Calculated properties

## ordered Cu2Zn0.5Hg0.5GeSe3Te (Amm2, orthorhombic)
DFT-r2SCAN results
conventional cell volume: 764.5 Å³
number of atoms in the cell: 32

## intermetallic Cu5In (P-62m, hexagonal)
DFT-r2SCAN results
conventional cell volume: 78.18 Å³
number of atoms in the cell: 6

## thortveitite-type Sc2Ge2O7 (C2/m, monoclinic)
DFT-r2SCAN results
conventional cell volume: 274.3 Å³
number of formula units Z: 2

## calcium silver chloride Ca3Ag2Cl8 (C2/m, monoclinic)
DFT-r2SCAN results
conventional cell volume: 701.2 Å³
number of formula units Z: 2

## Mg2ZnSe2Te (I-4m2, tetragonal)
DFT-r2SCAN results
conventional cell volume: 327.1 Å³
number of atoms in the cell: 12

## Li7Ti16N24 (Pmmm)
DFT-r2SCAN results
conventional cell volume (47 atoms): 445.1 Å³

## vanadium manganese aluminum boride V2Mn2AlB3 (P63/mmc, hexagonal)
DFT-PBE results
conventional cell volume (16 atoms): 170.7 Å³

## Sr2Si5N8 (Pmn21, orthorhombic)
vdW-DF3-opt2 results
conventional cell volume (30 atoms): 366.0 Å³

## TaPO5 (C2/c)
DFT-PBEsol results
conventional cell volume (Z = 4): 361.7 Å³

## ordered Hf0.75Ti0.25RhSb (P-43m, cubic)
DFT-PBEsol results
conventional cell volume: 237.3 Å³
number of atoms in the cell: 12

## lanthanum ruthenium phosphide LaRu2P2 (I4/mmm, tetragonal)
DFT-r2SCAN results
conventional cell volume: 178.9 Å³
number of formula units Z: 2

## lanthanum gallium silicide LaGa6Si (P4/mmm, tetragonal)
r2SCAN+SOC results
conventional cell volume (Z = 1): 157.7 Å³